Crystal; Space group; Method; Result
AgScGeO4; I-4; SevenNet-l3i5 (machine-learned potential); unit cell volume (14 atoms) 238.0 Å³
SnPbGeBr6; P312; vdW-DF2; volume of the conventional unit cell (9 atoms) 333.0 Å³